Simulation summary

| Crystal | Symmetry | Functional | Result |
|---|---|---|---|
| AgLaPdSr | Amm2 | PBEsol | volume of the unit cell (Z = 2) 215.8 Å³ |
| Ag2AuSn | Pm | PBE | unit-cell volume 155.6 Å³; number of formula units Z 2; volume per atom 19.45 Å³ |
| CdGeHgS$_4$ | I$\bar{4}$ | HSE06+D3 | unit cell volume (Z = 2) 336.6 Å³ |
| monoclinic As$_2$Zn | - | HSE06+D3 | unit cell volume (24 atoms) 541.0 Å³; volume per atom 22.54 Å³ |
| Ni2Pd3O8 | C2/m | r2SCAN+U | unit cell volume (Z = 2) 284.7 Å³ |
| Cl$_4$FeMn | P2$_1$2$_1$2 | r2SCAN+U | unit cell volume 263.5 Å³; number of atoms in the cell 12; volume per atom 21.96 Å³ |
| C$_3$LiO$_2$Ta$_2$Zr$_2$ | P3m1 | r2SCAN | volume of the conventional unit cell (Z = 1) 116.8 Å³ |
| Au$_4$La | I4/mmm | HSEsol | unit cell volume 210.5 Å³; number of atoms in the cell 10 |
| CSTi$_2$ | P6$_3$/mmc | LDA | unit cell volume 94.40 Å³; number of atoms in the cell 8 |
| Ga$_2$La$_2$Si | Cmcm | r2SCAN | cell volume (20 atoms) 493.0 Å³ |
| AlCuNi | Imm2 | optPBE-vdW | unit-cell volume (Z = 2) 73.84 Å³ |
| CuN$_{50}$Nb$_{29}$ | Amm2 | r2SCAN | volume of the conventional unit cell (160 atoms) 2062 Å³ |
| Al$_7$As$_3$Bi$_2$P$_2$ | R3m | r2SCAN | unit cell volume (hexagonal axes) 1030 Å³; number of atoms in the cell 42; volume per atom 24.53 Å³ |
| GeLiNO | Pmmn | MACE-MPA-0 (machine-learned potential) | unit-cell volume (Z = 2) 73.50 Å³; volume per atom 9.188 Å³ |
| Ca$_4$CdSe$_6$Sr | C2/m | r2SCAN | volume of the unit cell (Z = 2) 634.2 Å³; volume per atom 26.43 Å³ |
| Br$_4$PbSr | P4/nmm | vdW-DF-C09 | unit-cell volume 359.7 Å³; number of formula units Z 2 |